According to r2SCAN+rVV10, Sc3PoI7 [P3m1] has a scandium 3d occupation number per atom of 1.6, a polonium 6p occupation number per atom of 4.5, a centre of gravity of the occupied Po 6p states with respect to the top of the valence band of -0.99 eV, an iodine 5p occupation number per atom of 5.3 and a centre of gravity of the occupied I 5p states with respect to the top of the valence band of -2.11 eV.

According to DFT (r2SCAN), Ca6Au5As [Immm] has a gold 5d occupation number per atom of 9.9, an Au 5d-band center vs. EF (occupied states) of -4.70 eV, an arsenic 4s occupation number per atom of 1.8, an As 4s-band center vs. EF (occupied states) of -10.65 eV, an arsenic 4p occupation number per atom of 4.9 and an As 4p-band center vs. EF (occupied states) of -2.35 eV.

According to DFT (r2SCAN), In₂GeF₆ [P3̄m1] has an indium 5s occupation number per atom of 1.8, a centre of gravity of the occupied In 5s states with respect to the top of the valence band of -0.82 eV, an indium 5p occupation number per atom of 0.4, a centre of gravity of the occupied In 5p states with respect to the top of the valence band of -3.83 eV, a germanium 4s occupation number per atom of 0.5 and a centre of gravity of the occupied Ge 4s states with respect to the top of the valence band of -8.65 eV.

At the r2SCAN+rVV10 level, C16H14F6N4O6S2Te2 [P-1] shows a nitrogen 2p occupation number per atom of 3.5, a centre of gravity of the occupied N 2p states with respect to the top of the valence band of -4.42 eV, a tellurium 5s occupation number per atom of 1.8, a centre of gravity of the occupied Te 5s states with respect to the top of the valence band of -9.61 eV, a tellurium 5p occupation number per atom of 2.9 and a centre of gravity of the occupied Te 5p states with respect to the top of the valence band of -2.70 eV.

At the r2SCAN+U level, PtFeNa₄O₆ [C2] shows an iron 3d occupation number per atom of 5.6, a Fe 3d-band center vs. EF (occupied states) of -5.97 eV, a platinum 5d occupation number per atom of 7.5, a Pt 5d-band center vs. EF (occupied states) of -4.10 eV, an oxygen 2p occupation number per atom of 5.1 and an O 2p-band center vs. EF (occupied states) of -2.76 eV.

According to DFT (r2SCAN), TiAmO₃Cl [C2/m] has an oxygen 2p occupation number per atom of 4.8, a centre of gravity of the occupied O 2p states with respect to the top of the valence band of -3.93 eV, a chlorine 3p occupation number per atom of 5.3 and a centre of gravity of the occupied Cl 3p states with respect to the top of the valence band of -3.81 eV.

At the r2SCAN+rVV10 level, K₄IBr₂Cl [Imma] shows a chlorine 3p occupation number per atom of 5.8 and a centre of gravity of the occupied Cl 3p states with respect to the top of the valence band of -1.24 eV.

According to DFT (r2SCAN), LaCO [C2/m] has a lanthanum 5d occupation number per atom of 1.2, a centre of gravity of the occupied La 5d states with respect to the top of the valence band of -1.91 eV, a lanthanum 4f occupation number per atom of 0.2, a centre of gravity of the occupied La 4f states with respect to the top of the valence band of -1.14 eV, a carbon 2p occupation number per atom of 2.8 and a centre of gravity of the occupied C 2p states with respect to the top of the valence band of -1.30 eV.

According to DFT (r2SCAN), Ta₄LiO₈ [Cm] has a tantalum 5d occupation number per atom of 2.8, a Ta 5d-band center vs. EF (occupied states) of -5.84 eV, an oxygen 2p occupation number per atom of 4.9 and an O 2p-band center vs. EF (occupied states) of -6.20 eV.

At the DFT (r2SCAN) level, CoY₄Se₂S [P2/m] shows a sulfur 3p occupation number per atom of 4.7 and a S 3p-band center vs. EF (occupied states) of -5.12 eV.

According to r2SCAN+rVV10, ZnGdCsPo₃ [Cmcm] has a zinc 3d occupation number per atom of 10, a centre of gravity of the occupied Zn 3d states with respect to the top of the valence band of -7.10 eV, a polonium 6p occupation number per atom of 4.8 and a centre of gravity of the occupied Po 6p states with respect to the top of the valence band of -1.91 eV.

At the DFT (r2SCAN) level, BiMoO4F [C2/m] shows an oxygen 2p occupation number per atom of 4.8, a centre of gravity of the occupied O 2p states with respect to the top of the valence band of -2.22 eV, a fluorine 2p occupation number per atom of 5.6 and a centre of gravity of the occupied F 2p states with respect to the top of the valence band of -2.69 eV.

According to DFT (r2SCAN), Ga₃IrLa₄ [Pmm2] has a gallium 4s occupation number per atom of 1.1, a Ga 4s-band center vs. EF (occupied states) of -6.05 eV, a gallium 4p occupation number per atom of 2.1 and a Ga 4p-band center vs. EF (occupied states) of -1.64 eV.

According to r2SCAN+rVV10, PuNa₂Cs₂S₄ [C2/m] has a cesium 5p occupation number per atom of 5.9, a centre of gravity of the occupied Cs 5p states with respect to the top of the valence band of -8.04 eV, a plutonium 6d occupation number per atom of 2.3, a plutonium 5f occupation number per atom of 5.0, a centre of gravity of the occupied Pu 5f states with respect to the top of the valence band of -1.06 eV and a sulfur 3p occupation number per atom of 4.9.

At the DFT (r2SCAN) level, AlAgPdSc [F4̄3m] shows a scandium 3d occupation number per atom of 1.8, a Sc 3d-band center vs. EF (occupied states) of -2.41 eV, a palladium 4d occupation number per atom of 9.3, a Pd 4d-band center vs. EF (occupied states) of -3.50 eV, a silver 4d occupation number per atom of 9.7 and an Ag 4d-band center vs. EF (occupied states) of -5.75 eV.

According to r2SCAN+U, CrBaAsO₆ [P312] has a barium 5p occupation number per atom of 5.9, a centre of gravity of the occupied Ba 5p states with respect to the top of the valence band of -10.41 eV, a chromium 3d occupation number per atom of 3.9, a centre of gravity of the occupied Cr 3d states with respect to the top of the valence band of -3.42 eV, an arsenic 4s occupation number per atom of 0.6 and a centre of gravity of the occupied As 4s states with respect to the top of the valence band of -8.95 eV.